Computed values

Mg2Au5Zn [Pbam]
functional: r²SCAN
PDOS(EF) of gold 5d orbitals per eV per atom of Au: 0.063
PDOS(EF) of zinc 3d orbitals per eV per atom of Zn: 0.006

TiTaB2 [Amm2]
functional: r²SCAN
PDOS(EF) of titanium 3d orbitals per eV per atom of Ti: 0.72
PDOS(EF) of tantalum 5d orbitals per eV per atom of Ta: 0.54
PDOS(EF) of boron 2p orbitals per eV per atom of B: 0.071

Ti4Ir5Zn [P4/mmm]
functional: r²SCAN
PDOS(EF) of titanium 3d orbitals per eV per atom of Ti: 1.04
PDOS(EF) of iridium 5d orbitals per eV per atom of Ir: 0.29
PDOS(EF) of zinc 3d orbitals per eV per atom of Zn: 0.007

MgZr2Pd3 [P4/mmm]
functional: r²SCAN
PDOS(EF) of zirconium 4d orbitals per eV per atom of Zr: 1.26
PDOS(EF) of palladium 4d orbitals per eV per atom of Pd: 0.23

CuAu6Zn2 [P42/mnm]
functional: r²SCAN
PDOS(EF) of copper 3d orbitals per eV per atom of Cu: 0.11
PDOS(EF) of gold 5d orbitals per eV per atom of Au: 0.074
PDOS(EF) of zinc 3d orbitals per eV per atom of Zn: 0.006

Sc3RhGa2AlGe2 [Amm2]
functional: r²SCAN
PDOS(EF) of germanium 4p orbitals per eV per atom of Ge: 0.066

Ti5NbPd4 [P4/mmm]
functional: r²SCAN
PDOS(EF) of titanium 3d orbitals per eV per atom of Ti: 1.22
PDOS(EF) of niobium 4d orbitals per eV per atom of Nb: 0.85
PDOS(EF) of palladium 4d orbitals per eV per atom of Pd: 0.24

Pd5Zn2As [Pbam]
functional: r²SCAN
PDOS(EF) of palladium 4d orbitals per eV per atom of Pd: 0.27
PDOS(EF) of zinc 3d orbitals per eV per atom of Zn: 0.003
PDOS(EF) of arsenic 4s orbitals per eV per atom of As: 0.077
PDOS(EF) of arsenic 4p orbitals per eV per atom of As: 0.43